DFT results

MACE-MPA-0 (machine-learned potential) run on Nb2V2CN3 (Cmmm, #65) finished: unit-cell volume (16 atoms) = 160.0 Å³, volume per atom = 9.998 Å³
r²SCAN run on fluorite-type SrCl2 (Fm-3m) finished: conventional cell volume = 342.9 Å³, number of atoms in the cell = 12, volume per atom = 28.58 Å³
HSE06 run on Cs2HfO3 (Cmcm) finished: cell volume = 521.3 Å³, number of atoms in the cell = 24
r²SCAN run on Sr2MnZnO2S2 (P3m1, #156) finished: unit cell volume = 157.6 Å³, number of atoms in the cell = 8
LDA run on Rh (Fm-3m) finished: unit cell volume = 53.18 Å³, number of atoms in the cell = 4, volume per atom = 13.29 Å³
r²SCAN run on Nb4Rh (I4/m, #87) finished: volume of the unit cell (10 atoms) = 171.1 Å³
PBEsol+D3(BJ) run on zinc-blende HgSe (F-43m) finished: unit cell volume (Z = 4) = 231.5 Å³
r²SCAN run on RbK3N4F2 (Cm) finished: unit-cell volume = 382.4 Å³, number of atoms in the cell = 20
PBE run on Cd4InGaO6 (P2/m, #10) finished: volume of the conventional unit cell (12 atoms) = 161.9 Å³
vdW-DF2 run on monoclinic zinc diarsenide finished: volume of the conventional unit cell = 640.3 Å³, number of atoms in the cell = 24
PBEsol run on CdZnSeTe (R3m, #160) finished: unit cell volume (hexagonal axes) = 336.7 Å³, number of atoms in the cell = 12, volume per atom = 28.06 Å³
MACE-MPA-0 (machine-learned potential) run on Pb3ZrSn2O9 (Cmmm, #65) finished: cell volume V (Z = 2) = 430.5 Å³
r2SCAN+U run on Sr3Mn3Mo2O12 (P1, #1) finished: unit cell volume (Z = 1) = 248.2 Å³
SOGGA run on chalcopyrite cadmium germanium arsenide (I-42d, #122) finished: unit cell volume (Z = 4) = 396.0 Å³
r²SCAN run on CsCaCO3F (P-6m2) finished: volume of the conventional unit cell = 113.1 Å³, number of formula units Z = 1
r2SCAN+rVV10 run on YP12I3 (P-1) finished: unit-cell volume (64 atoms) = 1708 Å³
PBE+D3 run on TlTaS3 (Pnma, #62) finished: volume of the conventional unit cell = 452.8 Å³, number of formula units Z = 4, volume per atom = 22.64 Å³
rMS-RPBEl run on Rb2Ag2HfO4 (C222, #21) finished: volume of the conventional unit cell (Z = 2) = 414.9 Å³, volume per atom = 23.05 Å³
r²SCAN run on Yb2Te2S2O13 (P-1, #2) finished: unit cell volume (38 atoms) = 555.6 Å³
PBEsol run on Rh3PtAl4 (Pmmm, #47) finished: volume of the unit cell (Z = 1) = 107.5 Å³
r²SCAN run on PtPdSi2 (Pmn21) finished: cell volume V = 119.6 Å³, number of atoms in the cell = 8
PBE+D3(BJ) run on HfSSe (P6_3mc, #186) (remark: doubtful) finished: cell volume (6 atoms) = 139.3 Å³
r2SCAN+rVV10 run on Tl4Zr6CCl18 (C2/m, #12) finished: unit cell volume (Z = 2) = 1495 Å³
PBE run on Ce3Si5P (P-62m, #189) finished: volume of the unit cell (Z = 1) = 176.7 Å³